First-principles data

1. ordered Hf<sub>0.5</sub>Zr<sub>0.5</sub>O<sub>2</sub> (Pc), complex of a substitutional aluminum impurity at the zirconium site and a substitutional lanthanum impurity at the hafnium site, alloy in an ordered configuration: HSE06 (remark: the host may rearrange around Al_Zr–La_Hf(+2); the host may rearrange around Al_Zr–La_Hf(+1)) (2+/+) level relative to the valence band maximum 0.44 eV, (2+/+) level's depth below the conduction band minimum 5.15 eV
2. Co<sub>5</sub>Fe (C2/m): r2SCAN fractional change in magnetic moment per fractional change in volume 0.48, bulk modulus 202 GPa